{"compound": "NbVN2", "space_group": "P-6m2", "method": "r²SCAN", "unit-cell volume [Å³]": 38.93, "number of atoms in the cell": 4}
{"compound": "2H-Si0.5Ge0.5", "method": "r²SCAN", "unit-cell volume (4 atoms) [Å³]": 85.57}
{"compound": "NbAuGa2", "space_group": "P4/mmm", "method": "r²SCAN", "unit-cell volume [Å³]": 64.92, "number of atoms in the cell": 4, "volume per atom [Å³]": 16.23}
{"compound": "ordered Sc0.8In0.2N", "space_group": "I4/m", "method": "PET-OMat-S (machine-learned potential)", "unit-cell volume (20 atoms) [Å³]": 236.5}
{"compound": "CoNiSi2Sb2", "space_group": "R3m", "method": "GGA-PBE", "unit-cell volume (hexagonal axes, Z = 3) [Å³]": 311.2}
{"compound": "CaPtGa6", "space_group": "P4/mmm", "method": "MACE-MPA-0 (machine-learned potential)", "unit-cell volume [Å³]": 157.6, "number of atoms in the cell": 8}
{"compound": "PbPtO4", "space_group": "I41md", "method": "r2SCAN+rVV10", "unit-cell volume (24 atoms) [Å³]": 294.7}
{"compound": "Ba4SrZr5O15", "space_group": "Cmmm", "method": "GGA-PBE", "unit-cell volume [Å³]": 749.5, "number of atoms in the cell": 50}
{"compound": "ordered Sr0.5Ca0.5O", "space_group": "P-6m2", "method": "PBE+D3", "unit-cell volume [Å³]": 62.22, "number of atoms in the cell": 4}
{"compound": "Sr2ScRuO6", "space_group": "R-3", "method": "GGA-PBE", "unit-cell volume (hexagonal axes, Z = 3) [Å³]": 390.3}
{"compound": "wurtzite BP", "method": "GGA-PBEsol", "unit-cell volume (Z = 2) [Å³]": 46.20}
{"compound": "Zn2Si2P3Sb", "space_group": "C2", "method": "r²SCAN", "unit-cell volume [Å³]": 332.7, "number of atoms in the cell": 16, "volume per atom [Å³]": 20.79}
{"compound": "NaCl-type LiBr", "method": "GGA-PBEsol", "unit-cell volume [Å³]": 158.3, "number of atoms in the cell": 8}
{"compound": "Sc2Zr2Se3S3", "space_group": "Pm", "method": "r²SCAN", "unit-cell volume [Å³]": 231.6, "number of formula units Z": 1}
{"compound": "ScAuGe", "space_group": "P63mc", "method": "GGA-PBE", "unit-cell volume (6 atoms) [Å³]": 114.1, "volume per atom [Å³]": 19.02}
{"compound": "Mg2Cd2S3Se", "space_group": "Cm", "method": "GGA-PBEsol", "unit-cell volume [Å³]": 391.2, "number of formula units Z": 2, "volume per atom [Å³]": 24.45}